Computed values

Sc2Zr6SO in No. 225 by TM => density of states within about 0.2 eV of the Fermi level 0.575 states/eV per atom